Calculated properties

1. La4AgAl3 [P4/mmm]: r2SCAN theoretical band gap 0.00 eV
2. Ni3AgSi6 [R-3m]: r2SCAN wavelength (dip in reflectance) 460 nm, reflectance (dip in reflectance) 46 %